Within HSE06+D3, InS [R3m] is found to have a computed band gap of 1.67 eV. In experiments on InS (orthorhombic, Pnnm), the band gap is 1.9 eV.